Simulation summary

r²SCAN gives TiGa₆ (P6₃/mmc, No. 194) a unscreened plasma energy of free electrons of 5.18 eV, a least unscreened plasma energy over polarisations of 4.34 eV, a lowest plasmon of 14.57 eV, a sunlight absorbed by an opaque piece of 35 %, a daylight through a 10 nm film of 12 % and a width of hyperbolic range of 0.00 eV.
r²SCAN gives Sc₆InAgZn₄ (I4/mmm, No. 139) a lowest optical phonon at the zone centre (negative if imaginary) of 50.68 cm⁻¹.
r²SCAN predicts that NdAuAl (Pnma) has a states at Fermi level with spin-orbit coupling of 0.69 per eV per atom.
r²SCAN predicts that the (0001) surface of Mo2N (P63/mmc) (ending in half a plane of N over Mo) has a tensile surface stress averaged over directions of -1.2 N/m.